Simulation summary

According to r2SCAN+U, Co2Au2O5 (space group C2/m) has a density of 8.12 g/cm³, an energy above competing phases of 138 meV/atom and a states at Fermi level of 0.07 per eV per atom.
At the DFT (r2SCAN) level, TiAgZnCd (space group P4mm) shows a density of 8.167 g/cm³, a mean distance to the nearest neighbour of 2.780 Å, a lattice constant a of 2.914 Å, a lattice constant c of 7.984 Å and a mean distance from the Cd site to its 12 nearest neighbours of 2.977 Å.
At the a learned potential level, non-crystalline Si0.72Sc0.15Ti0.07Ta0.06O1.039N0.61 shows a density of 3.223 g/cm³, a number density of 77.508 atoms/nm³ and a mean coordination of the cations of 4.352.
According to DFT (r2SCAN), V3Ta2NbC6 (space group P-3m1) has a density of 9.323 g/cm³, a mean distance to the nearest neighbour of 2.142 Å, a lattice constant a of 3.067 Å, a lattice constant c of 14.86 Å and a mean distance from the V site to its 6 nearest neighbours of 2.125 Å.
According to r2SCAN+rVV10, non-crystalline (La2O3)0.54(Ta2O5)0.46 (remark: a learned potential made the glass) has a density of 7.166 g/cm³, a Young's modulus of 90.986 GPa, a mean coordination of the cations of 6.578, a mean bond length of 2.285 Å and a formation energy of -3.484 eV/atom.
At the DFT (r2SCAN) level, Ca3Al2Sn2SiO12 (space group I4_1/acd) (without spin polarization) shows a density of 4.44 g/cm³ and a cohesive energy of 5.87 eV/atom.
According to DFT (r2SCAN), ScTiRu4AlSi (space group P4/mmm) has a density of 8.22 g/cm³, an energy above competing phases of 33 meV/atom, a cohesive energy of 6.03 eV/atom and a states at Fermi level of 0.81 per eV per atom.
According to r2SCAN+rVV10, non-crystalline (In2O3)0.351(ZnO)0.649 (remark: a learned potential made the glass) has a density of 6.39 g/cm³.